compound, symmetry, method, energy of antiparallel relative to parallel spins in the random phase approximation [meV per magnetic atom]
LiV4OF15, "Amm2, #38", the RPA on the spins' coupling (on r²SCAN+U's orbitals), -48